Simulation summary

With r2SCAN, we obtain for hexagonal Mn5Si3 (T = 300 K) a heat-carrier mean free path (median) of 23 nm, a median group velocity of heat-carrying phonons of 3.3 km s⁻¹ and a median relaxation time of heat-carrying phonons of 7.5 ps.
Calculations on 1T-PtSe2 (P-3m1) (at 300 K) with r²SCAN+rVV10 yield a heat-carrier mean free path (median) of 87 nm, a median group velocity of heat-carrying phonons of 2.4 km s⁻¹ and a median relaxation time of heat-carrying phonons of 27 ps.
With r²SCAN+U, we obtain for MnCr2O4 (Fd-3m, no. 227) (T = 300 K) a heat-carrier mean free path (median) of 160 nm, a median group velocity of heat-carrying phonons of 3.8 km s⁻¹ and a median relaxation time of heat-carrying phonons of 29 ps.
With r²SCAN+U, we obtain for SmCrTeO6 (P-31c) (at 300 K) a heat-carrier mean free path (median) of 32 nm, a median group velocity of heat-carrying phonons of 2.7 km s⁻¹ and a median relaxation time of heat-carrying phonons of 11 ps.
With r2SCAN, we obtain for CoGa2S4 (I-42m, no. 121) (T = 300 K) a heat-carrier mean free path (median) of 140 nm, a median group velocity of heat-carrying phonons of 2.7 km s⁻¹ and a median relaxation time of heat-carrying phonons of 40 ps.
With r²SCAN+U, we obtain for Ba4MnSn3O12 (Im-3m, no. 229) (T = 300 K) a heat-carrier mean free path (median) of 31 nm, a median group velocity of heat-carrying phonons of 3.1 km s⁻¹ and a median relaxation time of heat-carrying phonons of 11 ps.
With r²SCAN+rVV10, we obtain for Bi2In2Te5 (P-3m1) (at 300 K) a heat-carrier mean free path (median) of 4.7 nm, a median group velocity of heat-carrying phonons of 1.0 km s⁻¹ and a median relaxation time of heat-carrying phonons of 4.1 ps.
With r2SCAN, we obtain for Ca3Cr3N5 (P-1, no. 2) (T = 600 K) a heat-carrier mean free path (median) of 13 nm, a median group velocity of heat-carrying phonons of 3.5 km s⁻¹ and a median relaxation time of heat-carrying phonons of 3.1 ps.
With r2SCAN, we obtain for SrBe3O4 (P-62c, no. 190) (T = 600 K) a heat-carrier mean free path (median) of 4.0 nm, a median group velocity of heat-carrying phonons of 3.8 km s⁻¹ and a median relaxation time of heat-carrying phonons of 1.0 ps.
Calculations on Ac2O2Se (P-3m1, no. 164) (T = 300 K) with r2SCAN yield a heat-carrier mean free path (median) of 53 nm, a median group velocity of heat-carrying phonons of 2.0 km s⁻¹ and a median relaxation time of heat-carrying phonons of 26 ps.
With r²SCAN+rVV10, we obtain for Ba6Te5S (C2/m, no. 12) (T = 300 K) a heat-carrier mean free path (median) of 35 nm, a median group velocity of heat-carrying phonons of 1.6 km s⁻¹ and a median relaxation time of heat-carrying phonons of 17 ps.
Calculations on Ca3AsN (Pnma, no. 62) (T = 600 K) with r2SCAN yield a heat-carrier mean free path (median) of 1.2 nm, a median group velocity of heat-carrying phonons of 2.3 km s⁻¹ and a median relaxation time of heat-carrying phonons of 0.59 ps.
Calculations on ZnPt3O6 (Cmmm, no. 65) (T = 300 K) with r2SCAN yield a heat-carrier mean free path (median) of 110 nm, a median group velocity of heat-carrying phonons of 2.9 km s⁻¹ and a median relaxation time of heat-carrying phonons of 33 ps.
Calculations on CaMn2Bi2 (P21/m, no. 11) (T = 300 K) with r2SCAN yield a heat-carrier mean free path (median) of 17 nm, a median group velocity of heat-carrying phonons of 1.6 km s⁻¹ and a median relaxation time of heat-carrying phonons of 9.6 ps.
With r²SCAN+rVV10, we obtain for Cd2Sn2As3P (C2, no. 5) (T = 300 K) a heat-carrier mean free path (median) of 240 nm, a median group velocity of heat-carrying phonons of 2.2 km s⁻¹ and a median relaxation time of heat-carrying phonons of 110 ps.
Calculations on MgSiTeO6 (P-31c, no. 163) (T = 300 K) with r2SCAN yield a heat-carrier mean free path (median) of 61 nm, a median group velocity of heat-carrying phonons of 4.3 km s⁻¹ and a median relaxation time of heat-carrying phonons of 12 ps.
Calculations on LaSF (P63/mmc) (at 600 K) with r2SCAN yield a heat-carrier mean free path (median) of 4.9 nm, a median group velocity of heat-carrying phonons of 2.6 km s⁻¹ and a median relaxation time of heat-carrying phonons of 2.0 ps.
With r²SCAN+rVV10, we obtain for CrW2Te2Se4 (Pc, no. 7) (T = 600 K) a heat-carrier mean free path (median) of 49 nm, a median group velocity of heat-carrying phonons of 2.4 km s⁻¹ and a median relaxation time of heat-carrying phonons of 19 ps.
Calculations on ScGaCr2O6 (R3, no. 146) (T = 600 K) with r²SCAN+U yield a heat-carrier mean free path (median) of 30 nm, a median group velocity of heat-carrying phonons of 4.2 km s⁻¹ and a median relaxation time of heat-carrying phonons of 5.8 ps.
Calculations on Pr2TiO5 (Pnma) (at 300 K) with r2SCAN yield a heat-carrier mean free path (median) of 38 nm, a median group velocity of heat-carrying phonons of 2.9 km s⁻¹ and a median relaxation time of heat-carrying phonons of 12 ps.
With r2SCAN, we obtain for ZrSi2-type HfGe2 (T = 300 K) a heat-carrier mean free path (median) of 30 nm, a median group velocity of heat-carrying phonons of 2.4 km s⁻¹ and a median relaxation time of heat-carrying phonons of 12 ps.
With r2SCAN, we obtain for sulvanite-type Cu3TaSe4 (T = 600 K) a heat-carrier mean free path (median) of 68 nm, a median group velocity of heat-carrying phonons of 1.8 km s⁻¹ and a median relaxation time of heat-carrying phonons of 35 ps.
With r²SCAN+rVV10, we obtain for Cd2Sn2Sb3As (C2, no. 5) (T = 300 K) a heat-carrier mean free path (median) of 160 nm, a median group velocity of heat-carrying phonons of 1.9 km s⁻¹ and a median relaxation time of heat-carrying phonons of 79 ps.
With r2SCAN, we obtain for olivine-type Mg2SiS4 (Pnma, no. 62) (T = 600 K) a heat-carrier mean free path (median) of 13 nm, a median group velocity of heat-carrying phonons of 3.4 km s⁻¹ and a median relaxation time of heat-carrying phonons of 3.3 ps.
Calculations on Yb(SeO3)Cl (Pnma, no. 62) (T = 300 K) with r2SCAN yield a heat-carrier mean free path (median) of 13 nm, a median group velocity of heat-carrying phonons of 2.2 km s⁻¹ and a median relaxation time of heat-carrying phonons of 4.7 ps.
With r²SCAN+rVV10, we obtain for K2SiP2 (Ibam) (at 300 K) a heat-carrier mean free path (median) of 13 nm, a median group velocity of heat-carrying phonons of 3.0 km s⁻¹ and a median relaxation time of heat-carrying phonons of 4.5 ps.
With r2SCAN, we obtain for Ag2CdSiSe2S2 (Fmm2, no. 42) (T = 300 K) a heat-carrier mean free path (median) of 9.6 nm, a median group velocity of heat-carrying phonons of 1.3 km s⁻¹ and a median relaxation time of heat-carrying phonons of 6.0 ps.
With r²SCAN+U, we obtain for DyCrTeO6 (P-31c, no. 163) (T = 600 K) a heat-carrier mean free path (median) of 22 nm, a median group velocity of heat-carrying phonons of 2.9 km s⁻¹ and a median relaxation time of heat-carrying phonons of 7.4 ps.
With r²SCAN+U, we obtain for NiCo2SiO4 (Cm) (at 600 K) a heat-carrier mean free path (median) of 14 nm, a median group velocity of heat-carrying phonons of 2.9 km s⁻¹ and a median relaxation time of heat-carrying phonons of 4.2 ps.
With r2SCAN, we obtain for GaCrV3Se8 (R3m, no. 160) (T = 300 K) a heat-carrier mean free path (median) of 89 nm, a median group velocity of heat-carrying phonons of 2.5 km s⁻¹ and a median relaxation time of heat-carrying phonons of 32 ps.
With r²SCAN+U, we obtain for BiCoO(AsO4) (P-1, no. 2) (T = 600 K) a heat-carrier mean free path (median) of 17 nm, a median group velocity of heat-carrying phonons of 2.2 km s⁻¹ and a median relaxation time of heat-carrying phonons of 6.5 ps.
With r²SCAN+rVV10, we obtain for Mg4Te3S (Pmn21, no. 31) (T = 300 K) a heat-carrier mean free path (median) of 130 nm, a median group velocity of heat-carrying phonons of 1.8 km s⁻¹ and a median relaxation time of heat-carrying phonons of 63 ps.